DFT results

Formula  Space group  System  Functional  Result
Sn(100) on VN(110) (rock salt structure)  -  -  r2SCAN+rVV10  reversible work per unit area to separate the interface into two free surfaces 1.80 J m⁻²; work of adhesion Wad (at most 2γ_metal) 1.19 J m⁻²; angle of contact 0 deg; vertical distance across the interface 2.23 Å
BaIn2Sb  #99  -  r2SCAN+rVV10  real permittivity ε′ at 633 nm 11; Im(ε) at 633 nm 17
BaCr2O4  Pmmn  -  r2SCAN+U  orientation-averaged linear CTE (100 K) 2.3 10⁻⁶/K; orientation-averaged linear CTE (200 K) 5.0 10⁻⁶/K; orientation-averaged linear CTE (300 K) 6.6 10⁻⁶/K; orientation-averaged linear CTE (400 K) 7.4 10⁻⁶/K; orientation-averaged linear CTE (500 K) 7.8 10⁻⁶/K; orientation-averaged linear CTE (700 K) 8.2 10⁻⁶/K
Ta4Co3  P6/mmm  -  DFT (r2SCAN)  hyperbolic window width 0.00 eV; mean interband ε″ (800–2500 nm) 59
Sc4Os7Ge6  #229  -  DFT (PBEsol)  modulus of rigidity (G) 92 GPa; modulus of elasticity 240 GPa
Ca2ZnN2(001) on tetragonal BaTiO3(100)  -  -  r2SCAN+rVV10  work per unit area to separate the interface into two free surfaces 1.53 J m⁻²; minimum atom–atom distance between film and substrate 1.90 Å; interfacial dipole energy -3.19 eV
Sc3TiIn4  #123  -  DFT (r2SCAN)  mean interband ε″ (800–2500 nm) 25
TaMoN  #129  Zr incorporated on the Mo sublattice, substituted fraction x = 1/8  GAM  substitution energy 0.84 eV
PbZnSe2  #8  at the lattice parameters of CdZnSe2  DFT (PBEsol)  lowest Γ-point phonon frequency excluding acoustic modes (imaginary reported as negative) 41.67 cm^-1
AgSn2(PO4)3  #167  conduction electrons  r2SCAN with spin–orbit coupling  Seebeck coefficient at 900 K and a carrier concentration of 1e+18 cm⁻³ -525 μV K⁻¹; Seebeck coefficient at 900 K and a carrier concentration of 1e+19 cm⁻³ -328 μV K⁻¹; Seebeck coefficient at 900 K and a carrier concentration of 1e+20 cm⁻³ -149 μV K⁻¹
Rb3LuF6  C2/m  -  DFT (r2SCAN)  energy above hull (E_hull) 9 meV atom⁻¹; E_coh 4.72 eV per atom; density 4.41 g/cm3
BaCaGaGe  #38  -  DFT (r2SCAN)  11 component of the elastic stiffness tensor in Voigt notation 83.3 GPa; 12 component of the elastic stiffness tensor in Voigt notation 15.4 GPa; 13 component of the elastic stiffness tensor in Voigt notation 17.4 GPa; 22 component of the elastic stiffness tensor in Voigt notation 69.9 GPa; 23 component of the elastic stiffness tensor in Voigt notation 21.1 GPa; 33 component of the elastic stiffness tensor in Voigt notation 37.7 GPa
Cs2TlBiF6  #225  conduction electrons  HSE06 with spin–orbit coupling  Seebeck coefficient at 600 K and a carrier concentration of 1e+18 cm⁻³ -482 μV K⁻¹; Seebeck coefficient at 600 K and a carrier concentration of 1e+19 cm⁻³ -287 μV K⁻¹; Seebeck coefficient at 600 K and a carrier concentration of 1e+20 cm⁻³ -118 μV K⁻¹
K3(SeO4)F  I4/mcm  Sr on K's site, site 8h at 0.19 0.69 0, in the growth that favours it most  r2SCAN with HSE06 band edges  defect formation energy at the valence band maximum (q = +1) -3.33 eV; defect formation energy at the valence band maximum (q = -1) 6.70 eV
MgZrAuZn  F-43m  on the lattice of MgZrAuAg  DFT (r2SCAN)  lowest Γ-point phonon frequency excluding acoustic modes (imaginary reported as negative) 90.43 cm^-1
Zn3TeSe2  Cc  -  HSEsol  total magnetic moment per atom 0.00 μB/atom